DFT results

According to r2SCAN, CrGeO4 (Cmmm, orthorhombic) (temperature: 300) (remark: without scattering by electrons or spins; metallic, and in good metals electrons carry most of the heat; the lattice part leaves out scattering by electrons, so may be too high) has a r2SCAN-BTE phonon thermal conductivity at 300 K, maximised over all directions of 41.05 W/mK, a κL (avg., isotopically pure, 300 K, r2SCAN-BTE) of 28.92 W/mK, a lattice thermal conductivity κa at 300 K from r2SCAN BTE calculations of 25.26 W/mK, a b-axis κl at T = 300 K obtained by solving the BTE with the r²SCAN functional of 18.44 W/mK and a r2SCAN BTE lattice thermal conductivity along c at 300 K of 41.05 W/mK. At the r2SCAN level, TiCrB4 (titanium chromium boride) (P6/mmm, hexagonal) shows a maximum local moment m_max of 2.05 Bohr magnetons, a spontaneous magnetization of 0.47 T, a Fermi-level spin polarization magnitude of 61 % and an energy of the lowest non-ferromagnetic order relative to the ferromagnetic state of 25 meV per magnetic atom. At the r²SCAN+SOC level, holes in LaB2O4Cl (P-1) shows a 300 K Seebeck coefficient when doped to 1e+18 carriers per cubic centimeter of 685 uV/K, a 300 K Seebeck coefficient when doped to 1e+19 carriers per cubic centimeter of 486 uV/K, a 300 K Seebeck coefficient when doped to 1e+20 carriers per cubic centimeter of 288 uV/K and a 300 K Seebeck coefficient when doped to 1e+21 carriers per cubic centimeter of 93 uV/K. At the r2SCAN level, Ca2TaPt4Si3 (calcium tantalum platinum silicide) (P-4m2, tetragonal) shows an enthalpy of formation of -0.92 eV atom⁻¹. According to r2SCAN, Ca2MgRuO6 (P21/c) (at 300 K) has a cutoff frequency for 50% of the phonon heat transport in 100 nm grains of 91 cm-1 and a cutoff frequency for 90% of the phonon heat transport in 100 nm grains of 240 cm-1. According to HSE06, CaMgSi2P4 (I-4, tetragonal) has an ε∞ of 8.17, an index of refraction of 2.86, an optical anisotropy Δn of 0.078, a normal-incidence reflectivity from ε∞ of 0.232 and an electronic polarizability of 28.6 Å³ per formula unit. At the r2SCAN level, ZrNbB2 (Amm2) shows a square root of the Fermi-surface average of v_F² of 5.40 10⁵ m/s, a plasma energy along the a direction of 6.41 eV, a plasma frequency along the b axis of 3.52 eV and a plasma frequency for light polarized along c of 3.25 eV. According to r2SCAN, VRu4Ga3 intermetallic (I4/mmm, tetragonal) has an electronic DOS at the Fermi energy of 0.66 per eV per atom.